| crystal | space group | system | theory | result |
|---|---|---|---|---|
| Tl$_{4}$PoSe$_{5}$ | I4/m | - | r2SCAN+rVV10 | reflectivity at 450 nm 57 %; reflectivity at 550 nm 66 %; reflectivity at 633 nm 63 %; reflectivity at 650 nm 63 % |
| AlPt$_{2}$Ca$_{2}$ | Immm | - | WC | computed energy gap 0.00 eV |
| Tl5AsBr8 | F-43m | - | r2SCAN+rVV10 | electron density-of-states effective mass 6.6 m_0; effective density of states in the conduction band at 300 K 4.3e+20 per cm³; energy of the next conduction band above the lowest one 0.03 eV; m$_{h}$* 1.3 m_0; effective hole mass for density of states calculations 1.2 m_0; VB effective density of states at 300 K 3.3e+19 per cm³ |
| NiRh$_{2}$YB | P4/mmm | +1% uniaxial strain parallel to [100] | DFT-r2SCAN | unit cell dimension c 3.963 Å; ρ 8.672 g/cm3; nearest-neighbor distance averaged over all atoms 2.207 Å; minimum first-shell distance around Y 2.876 Å; distance from yttrium to the furthest atom in its first coordination sphere 2.966 Å; average Poisson strain -0.253 % |